Simulation summary

Task: estimate the r2SCAN meta-GGA result for CdF6Mo (R-3) (on the lattice of ZnMoF6).
Answer: largest local spin magnetic moment μ_spin 1.267 Bohr magnetons

Task: estimate the DFT (PBEsol) result for ErTl3 (Pm-3m).
Answer: largest local spin magnetic moment μ_spin 2.383 Bohr magnetons

Task: estimate the HSE06 hybrid DFT result for Li2MnSe4Zr (P2/m) (spins ferromagnetic).
Answer: largest local spin magnetic moment μ_spin 4.494 Bohr magnetons

Task: estimate the HSE06 hybrid DFT result for F5MnNaRb (Pmmm).
Answer: largest local spin magnetic moment μ_spin 3.763 Bohr magnetons

Task: estimate the r2SCAN meta-GGA result for La2NiO6V (R-3) (-0.5% biaxial strain in the (0001) plane) (remark: not the ground state).
Answer: largest local spin magnetic moment μ_spin 1.618 Bohr magnetons, strain energy per atom 0.751 meV atom⁻¹ and average in-plane stress (tensile positive) -1.747 GPa

Task: estimate the LDA+U result for F4FeLi (Cmmm) (+0.8% uniaxial strain along [100]).
Answer: largest local spin magnetic moment μ_spin 4.225 Bohr magnetons

Task: estimate the PBE+U result for Mn2O5V (C2/c).
Answer: largest local spin magnetic moment μ_spin 3.970 Bohr magnetons

Q: What does DFT (PBEsol) give for CuGaMnS3 (P1) (spins up-down-up-down)?
A: The largest local spin magnetic moment μ_spin is 4.112 Bohr magnetons and the energy difference ΔE with respect to the FM-initialised solution is -18.71 meV per Mn atom.